Calculated properties

| compound | space group | system | functional | remark | result |
|---|---|---|---|---|---|
| paracelsian-type SrGa₂Si₂O₈ | - | La_Sr defect, at the chemical potential limit most favorable to the defect | r²SCAN with HSE06 band edges | further charges may be stable | ΔEf(q = +1) with the Fermi energy at the VBM -3.64 eV; ΔEf(q = -1) with the Fermi energy at the VBM 7.27 eV |
| ordered Mg₀.₅Cd₀.₅SiAs₂ | I-4 | V_As defect, at the chemical potential limit most favorable to the defect | r²SCAN with HSE06 band edges | - | ΔEf(q = +3) with the Fermi energy at the VBM 1.99 eV; ΔEf(q = +2) with the Fermi energy at the VBM 2.01 eV; ΔEf(q = +1) with the Fermi energy at the VBM 2.08 eV; ΔEf(q = 0) with the Fermi energy at the VBM 2.73 eV; ΔEf(q = -1) with the Fermi energy at the VBM 3.53 eV; ΔEf(q = -2) with the Fermi energy at the VBM 5.39 eV |
| ordered SrZr₀.₇₅Ti₀.₂₅O₃ | P-1 | Zr_Sr defect, Wyckoff 2i, x = 0.5, y = 0.98, z = 0.74, growth conditions giving the defect its lowest formation energy | r²SCAN with HSE06 band edges | further charges may be stable | ΔEf(q = +2) with the Fermi energy at the VBM -6.63 eV; ΔEf(q = +1) with the Fermi energy at the VBM -2.83 eV |
| BeSiAsP | Cc | Ni on Be's site, in the growth that favours it most | r²SCAN with HSE06 band edges | - | ΔEf(q = +2) with the Fermi energy at the VBM 1.23 eV; ΔEf(q = +1) with the Fermi energy at the VBM 0.82 eV; ΔEf(q = 0) with the Fermi energy at the VBM 1.05 eV; ΔEf(q = -1) with the Fermi energy at the VBM 2.16 eV; ΔEf(q = -2) with the Fermi energy at the VBM 4.02 eV |
| zinc-blende InP | F-43m | Ba on In's site, in the growth that favours it most | r²SCAN+rVV10 with HSE06 band edges | - | ΔEf(q = +1) with the Fermi energy at the VBM 2.56 eV; ΔEf(q = 0) with the Fermi energy at the VBM 2.98 eV; ΔEf(q = -1) with the Fermi energy at the VBM 3.78 eV |
| Ba6SrZr(BO3)6 | R-3 | Be on B's site, in the growth that favours it most | r²SCAN with HSE06 band edges | - | ΔEf(q = +1) with the Fermi energy at the VBM 0.77 eV; ΔEf(q = 0) with the Fermi energy at the VBM 1.91 eV; ΔEf(q = -1) with the Fermi energy at the VBM 3.27 eV |
| KNaSmTaO₅ | P4/nmm | N_O defect, Wyckoff 2c, x = 0.25, y = 0.25, z = 0.96, in the chemical potential limit that most favors the defect | r²SCAN with HSE06 band edges | - | ΔEf(q = +3) with the Fermi energy at the VBM -0.23 eV; ΔEf(q = +2) with the Fermi energy at the VBM -0.81 eV; ΔEf(q = 0) with the Fermi energy at the VBM 2.23 eV; ΔEf(q = -1) with the Fermi energy at the VBM 4.10 eV |
| Cu3PS4 | Pmn21 | Li on Cu's site, site 2a at 0 0.15 0, in the growth that favours it most | r²SCAN with HSE06 band edges | further charges may be stable | ΔEf(q = 0) with the Fermi energy at the VBM 0.03 eV; ΔEf(q = -2) with the Fermi energy at the VBM 4.08 eV |
| Cu3PSe4 | I-42m | Br on Se's site, in the growth that favours it most | r²SCAN with HSE06 band edges | further charges may be stable | ΔEf(q = 0) with the Fermi energy at the VBM 1.82 eV; ΔEf(q = -1) with the Fermi energy at the VBM 1.88 eV |
| β-InSe | - | Sb_Se defect, at the chemical potential limit most favorable to the defect | r²SCAN+rVV10 with HSE06 band edges | - | ΔEf(q = +1) with the Fermi energy at the VBM 1.79 eV; ΔEf(q = 0) with the Fermi energy at the VBM 1.25 eV; ΔEf(q = -1) with the Fermi energy at the VBM 1.58 eV |
| Cu2MgO4 | I41/a | Al on Mg's site, in equilibrium with the phases into which the crystal would decompose | r²SCAN with HSE06 band edges | - | ΔEf(q = +1) with the Fermi energy at the VBM -0.20 eV; ΔEf(q = 0) with the Fermi energy at the VBM 1.79 eV |
| ordered SrSe₀.₂₅S₀.₇₅ | C2/m | F_S defect, Wyckoff 4i, x = 0.25, y = 0, z = 0.75, growth conditions giving the defect its lowest formation energy | r²SCAN+rVV10 with HSE06 band edges | - | ΔEf(q = +1) with the Fermi energy at the VBM -1.97 eV; ΔEf(q = 0) with the Fermi energy at the VBM 1.17 eV; ΔEf(q = -1) with the Fermi energy at the VBM 4.80 eV |